First-principles data

[r2SCAN+rVV10] Ge₃As₂Se₃ [C2]: volume = 24.9 Å³ per atom
[DFT (PBEsol)] KHS [P21/m], +1.2% biaxial strain in the (001) plane: volume = 22.8 Å³ per atom
[r2SCANh] FeCaLiN₂ [P3m1]: volume = 11.4 Å³ per atom
[PBE0] InAl3P2As2 [Cmm2]: volume = 22.8 Å³ per atom